formula	space group	case	method	remark	result
Nb4SnBa6O18	No. 166	F-on-O substitution (F_{O}), Wyck. 18h, x/a = 0.16, y/b = 0.84, z/c = 0.53, allowed chemical potentials that minimize the defect's E_f	r2SCAN with HSE06 band edges	further charges may be stable	formation energy (charge +1, Fermi level at VBM) -2.66 eV; formation energy (charge 0, Fermi level at VBM) 1.29 eV
LaRu2Si2B	P4/mmm	-	PBEsol	-	calculated bandgap 0.00 eV
(010)-oriented Zn8Pt2Mn surface	No. 71	film thickness 10.5 Å	PBEsol	not the ground state	average DOS within approximately ±0.2 eV of the Fermi level 0.396 states/eV per atom; largest local magnetic moment (spin contribution) 3.518 μB
calcium ferrite-type MgAl2O4	Pnma	at 600 K	r2SCAN	-	median free path of the heat carriers 3.0 nm; median speed of heat-carrying phonons 4.6 km/s; median τ of heat-carrying phonons 0.67 ps